Calculated properties

Sr₃NiPtO₆ in R3̄c
functional: r2SCAN+U
local magnetic moment on Ni: 1.70 Bohr magnetons
local magnetic moment on O: 0.04 Bohr magnetons

Ni₃Sn(PO₄)₄ in Pm
functional: r2SCAN+U
principal EFG component V_zz at the Sn site: 7.76 ×10²¹ V/m²
asymmetry parameter η of the Sn EFG tensor: 0.72

KMnP4O12 in C2/m
functional: r2SCAN+U shifted to the HSE06 gap
long-wavelength refractive index: 1.56
ion-clamped dielectric constant: 2.44
refractive index at 589 nm: 1.58
Δn (long-wavelength limit): 0.051
birefringence at 589 nm: 0.061
ν_d: 42

Mn₂CoGa in P4mm
functional: MACE-MPA-0 (machine-learned potential)
atomic volume: 11.8 Å³/atom

Sc2SiSe in P4/mmm
functional: DFT (r2SCAN)
bare Drude plasma energy: 2.97 eV
minimum unscreened plasma energy over polarizations: 2.88 eV
lowest-energy plasmon: 17.41 eV
absorptance averaged over the solar spectrum in the opaque limit: 55 %
visible light transmittance of a 10 nm film: 35 %
width of the photon-energy range with hyperbolic dispersion: 0.00 eV

RbCdBiBr₃Cl₃ in P1
functional: SOGGA
remark: doubtful
electron effective mass m*: 0.92 m₀

AsS in P63mc
functional: HSE06+D3(BJ)
remark: doubtful: it includes the strain energy of another functional's geometry
total energy with respect to the C2/c structure: 684.7 meV per atom

Pb₂Tc₃O₈ in P2/m
functional: hybrid DFT (HSE06)
atomic volume: 12.3 Å³/atom

BeAg₂PbSe₄ in I4̄
functional: DFT (PBEsol)
ΔE_f: -0.25 eV atom⁻¹

ZrNiP₂ in Pnma
functional: DFT (r2SCAN)
mean imaginary dielectric constant ε₂ due to interband transitions at wavelengths of 800 to 2500 nm: 31

InAl₃N₄ in P3m1, uniaxially strained by +3% along [0001]
functional: PET-MAD-S 1.6 (machine-learned potential)
atomic volume: 11.8 Å³/atom

La₂MgAg₃Sn₄ in P4̄m2
functional: DFT (r2SCAN)
Mg quadrupolar coupling constant C_Q (absolute value): 3.65 MHz
highest NQR transition frequency for Mg: 1.10 MHz